Computed values

- Al2PAs (R3m, no. 160): HSE06 volume of the conventional unit cell (hexagonal axes) 259.5 Å³, number of formula units Z 3
- CdSbAs (C2): r2SCAN+rVV10 volume of the conventional unit cell (12 atoms) 335.8 Å³